DFT results

Compound  Symmetry  Case  lab value  Functional  Remark  Result
CaFe2O4-type BaLa2O4  -  -  -  perturbation theory (r²SCAN)  -  electronic contribution to the dielectric constant as entered in AMSET 4.2
zinc-blende boron arsenide  -  migration of the C interstitial, net charge 0, unpaired electrons: 2  -  HSE06  If the spin changes on the way, to 0 unpaired electrons, the barrier in r2SCAN could be as low as 0.84 eV; If the spin changes on the way, to 0 unpaired electrons, the barrier in HSE06 could be as low as 0.78 eV; this method missed its lab check  E_m (3D) 1.05 eV
Sc4Ru3Ir  Im-3m, cubic  -  -  revTPSS  doubtful: it includes the strain energy of another functional's geometry  enthalpy of mixing ΔH_mix from the Pm-3m end members ScIr and ScRu -26.59 meV/atom
cubic potassium hexabromoplatinate  Fm-3m, cubic  -  -  r²SCAN+rVV10  -  electron density-of-states effective mass 0.91 m_0; effective density of states in the conduction band at 300 K 2.2e+19 cm⁻³; CB1–CB2 separation 1.18 eV; effective mass of holes 1.3 m_0; m_h* (DOS) 5.5 m_0; VB effective density of states at 300 K 3.2e+20 cm⁻³
Rh5Ir2Pt  I4/mmm, tetragonal  -  -  r²SCAN  -  L* value 92; CIE 1976 a* coordinate -1; yellowness (b*) 3; chroma (C*_ab) 3
rock-salt ytterbium arsenide  -  -  C11 250.5 GPa (NaCl structure, single crystal, Brillouin scattering), C12 147.8 GPa (NaCl structure, single crystal, Brillouin scattering)  PBE+D3  -  orientation-averaged shear modulus G 32.9 GPa; isotropic modulus of elasticity E 84.4 GPa; ν_iso 0.282; second-order elastic constant C11 169 GPa; second-order elastic constant C12 12.0 GPa; second-order elastic constant C13 12.0 GPa
CuAlTe2  Pm  -  -  r²SCAN and r²SCAN+rVV10  -  ε(0) 10.3
TaVO4  Cmmm  -  -  r²SCAN+U and HSE06  -  ε(0) 61.5
Pb2O3  R-3  at 300 K  -  r²SCAN+rVV10  -  phonon thermal conductivity (κ_ph) 3.6 W m⁻¹ K⁻¹; isotopically pure lattice thermal conductivity 3.6 W m⁻¹ K⁻¹; lattice thermal conductivity κ_L for 100 nm grains 2.4 W m⁻¹ K⁻¹; lattice thermal diffusivity 1.7 mm²/s; volumetric heat capacity at constant volume 2.10 MJ/(m³ K); mode-heat-capacity-weighted average anharmonic linewidth as a percentage of frequency 2.5
ScMoN3  Ama2  +4.5% biaxial strain in the (100) plane  -  HSE06  without LO-TO splitting  highest phonon wavenumber at q = 0 (without LO–TO splitting) 937 cm^-1
Ti5Co4Pd  P4/mmm, tetragonal  -  -  r²SCAN  -  first-neighbor distance r(Ti–Co) 2.59 Å; first-neighbor distance r(Ti–Pd) 2.74 Å
Sc4Ru3Ga  R-3m, rhombohedral  -  -  r²SCAN  -  real part of the relative permittivity at 633 nm -1.5; imaginary permittivity ε″ at 633 nm 14